Q: What does r²SCAN give for NbVRh₂ intermetallic (space group No. 123)?
A: The L* is 82, the a* is 1, the CIELAB b* is -2 and the C* (CIELAB color) is 2.

Task: estimate the r²SCAN+U result for MgMo2O5 (space group Cmcm).
Answer: Mg a-axis RMS displacement at 298 K 0.080 Å, √⟨u_b²⟩ of Mg at 298 K 0.076 Å, √⟨u_c²⟩ of Mg at 298 K 0.076 Å, Mo a-axis RMS displacement at 298 K 0.058 Å, √⟨u_b²⟩ of Mo at 298 K 0.059 Å and √⟨u_c²⟩ of Mo at 298 K 0.062 Å

Q: What does SCAN give for InAl3Sb4 (space group P-4m2)?
A: The volume is 31 Å³ per atom.

Q: What does r²SCAN give for MgCu5 (space group R32)?
A: The L* is 87, the a* is 3, the CIELAB b* is 6 and the C* (CIELAB color) is 7.